HISS run on NiSi₂ (space group I4/mcm) finished: average DOS within approximately ±0.2 eV of the Fermi level = 0.175 states/eV per atom
r2SCAN run on Hf7ZrO16 (space group P1), (10-1) surface, ending in half a plane of O over O, O, O and Hf2O and, on the other side, ending in half a plane of O over 2 O, O and Zr finished: γ_avg = 1.43 J/m2, half the trace of the mean surface stress tensor (tensile positive) = 4.3 N/m
TM run on NbW₃S₅Te₃ (space group P3m1), (0001) in-plane biaxial strain of +1.5% finished: average DOS within approximately ±0.4 eV of the Fermi level = 0.266 states/eV per atom
PBEsol+SOC run on UNiSb2 (space group P4/nmm) (remark: doubtful) finished: magnetic moment per atom = 0.28 Bohr magnetons per atom
r2SCAN+rVV10 with HSE06 band edges run on Cd₂ZnTe₂Se (space group Cmc2₁), point defect Cd_Zn, in the growth regime where the defect forms most readily finished: formation energy at the VBM for charge state 0 = -0.05 eV
r2SCAN+U run on Rb₆MnW₂O₁₂ (space group C2/m) (remark: the magnetic order is undecided) finished: magnetic moment per atom = 0.00 Bohr magnetons per atom
r2SCAN+U+rVV10 run on Ni₅(TeO₃)₄Br₂ (space group C2/c) finished: E above hull = 5 meV atom⁻¹, ρ_calc = 5.48 g/cm^3, formation energy with SOC = -1.130 eV/atom
vdW-DF-C09 run on half-Heusler TiIrAs, (001) in-plane biaxial strain of -0.5% finished: ΔE vs. the undeformed cell = 0.514 meV atom⁻¹, average in-plane normal stress (+ tensile, − compressive) = -0.984 GPa
PBEsol run on Na₄GaI₅ (space group C2/m) finished: transverse wave speed cT in a polycrystalline solid = 1.497 km/s, ΘD (elastic) = 154.8 K
r2SCAN+U run on Cu₂OF₂ (space group Fddd) finished: number of electrons in occupied 3d states per Cu atom = 9.2, VBM-referenced center of mass of the occupied Cu 3d partial DOS = -3.26 eV, number of electrons in occupied 2p states per O atom = 5.2, VBM-referenced center of mass of the occupied O 2p partial DOS = -3.02 eV, number of electrons in occupied 2p states per F atom = 5.7, VBM-referenced center of mass of the occupied F 2p partial DOS = -3.52 eV
the study of adsorption in HSE06+D4 (starting from r2SCAN's structures) run on CaRuSi2 (space group P21/m), (100) surface finished: hydrogen adsorption energy E_ads at the HSE06-D4 level = -0.39 eV, nitrogen adsorption energy E_ads at the HSE06-D4 level = -0.59 eV, HSE06+D4 adsorption energy difference (H minus N) = 0.19 eV
WC run on MgNi₂Te₃ (space group P6₃22), (0001) in-plane biaxial strain of -1.6% finished: average DOS within approximately ±0.4 eV of the Fermi level = 0.642 states/eV per atom
a dielectric-dependent hybrid + SOC run on SrHfO₃/SrSn₀.₇₅Hf₀.₂₅O₃ heterojunction on a (001) PrScO₃ substrate (remark: this method failed a lab check: barrier for electrons) finished: conduction band offset of the second layer with respect to the first layer = -1.163 eV
r2SCAN run on Pu(PO₄)F (space group Pnma) finished: E above hull = 0.0 meV atom⁻¹, cohesive energy per atom = 5.79 eV/atom, ρ_calc = 6.29 g/cm^3, formation energy with SOC = -3.112 eV/atom
HSE06 + SOC run on In2AlSb3 (space group I-4m2), electrons finished: peak relaxation-time-normalized power factor at room temperature with S at least 100 μV K⁻¹ in absolute value = 0.85 ×10¹⁰ W/(m K² s)
r2SCAN+rVV10 run on ZnO (11-20)/FeS₂ (100) finished: work of separation (WoS) = 1.90 J/m2, shortest nearest-neighbor distance across the interface = 2.16 Å, interface dipole Δ = -0.15 eV
r2SCAN+rVV10 run on CuC₃N₃H₄Cl (space group P-1) finished: Vzz at the Cu nucleus = 5.57 ×10²¹ V/m², EFG asymmetry (Cu) = 0.87, Cu quadrupolar coupling constant CQ (absolute value) = 29.6 MHz, highest pure quadrupole resonance frequency of copper = 16.6 MHz, Vzz at the Cl nucleus = -6.10 ×10²¹ V/m², EFG asymmetry (Cl) = 0.35
r2SCAN run on Cu₂HgSnSe₂S₂ (space group Fmm2) finished: vibrational free energy F_vib at T = 50 K = 27 meV atom⁻¹, vibrational free energy F_vib at T = 100 K = 21 meV atom⁻¹, vibrational free energy F_vib at T = 200 K = -3 meV atom⁻¹, vibrational free energy F_vib at T = 298 K = -39 meV atom⁻¹, vibrational free energy F_vib at T = 600 K = -189 meV atom⁻¹, vibrational free energy F_vib at T = 1000 K = -449 meV atom⁻¹
r2SCAN run on LaSn (space group Cmcm), point defect Vac_Sn×, Sn-rich regime finished: unrelaxed E_form = 2.72 eV
MGGAC run on zinc blende SiC, +1% biaxial (111) strain at constant perpendicular cell length finished: calculated Eg = 2.06 eV [measured: unstrained SiC (β (cubic, 3C), F-43m): band gap = 2.3 eV]
r2SCAN+rVV10 with HSE06 band edges run on CsTeSe₃ (space group P2₁/c), point defect I_Se, crystallographic site 4e at (0.35, 0.01, 0.71), synthesis conditions most favoring the defect finished: formation energy at the VBM for charge state +1 = 0.88 eV, formation energy at the VBM for charge state -1 = 1.71 eV
r2SCAN+rVV10 run on PbCd₃Cl₈ (space group R-3m) finished: E_exf = 11.7 meV Å⁻², energy cost per atom of exfoliating a layer = 53 meV atom⁻¹, ionization potential (IP) of the isolated layer = 7.46 eV
r2SCAN+rVV10 run on Tl₂TeSe₃ (space group C2/c) finished: average Bader volume of Tl = 29.6 Å3, average Bader volume of Te = 25.2 Å3, average Bader volume of Se = 30.9 Å3
HSE12s run on W₂AlC (space group P6₃/mmc), -2.25% biaxial (10-10) strain at constant perpendicular cell length finished: calculated Eg = 0.00 eV